First-principles data

compound	symmetry	system	method	remark	E_f(q = +1, EF = E_VBM) [eV]	E_f(q = 0, EF = E_VBM) [eV]	E_f(q = -1, EF = E_VBM) [eV]	E_f(q = -2, EF = E_VBM) [eV]	E_f(q = -3, EF = E_VBM) [eV]
Au(SeO3)Cl	P-1, triclinic	Va_{Au} center, Wyckoff position 1a at (0, 0, 0), chemical potentials set by the host's decomposition phases	r2SCAN+rVV10 with HSE06 band edges	further charges may be stable	2.42	3.93	5.22	7.82	10.27